{"compound": "GeSi64", "space_group": "P-43m", "system": "(100) surface", "method": "RPBE", "RPBE ΔE_ads(*N) [eV]": -0.66}
{"compound": "Ni2AuSn2", "space_group": "P3m1", "method": "DFT-LDA", "density of states N(E) averaged over approximately EF ± 0.2 eV [states/eV per atom]": 0.416}